Calculated properties

Compound & Symmetry & Theory & Result \\
\hline
YNiAs & P-6m2 & LDA & volume of the unit cell (3 atoms) 51.76 Å³ \\
triclinic La4Y3ScO12 & P-1 & MACE-MPA-0 (machine-learned potential) & unit cell volume (Z = 1) 300.5 Å³ \\
monoclinic Sr2Ti3O8 & C2/m & HSE06 & unit-cell volume (26 atoms) 344.0 Å³ \\
monoclinic InSbSe & Pm & r²SCAN+rVV10 & unit cell volume (6 atoms) 200.3 Å³ \\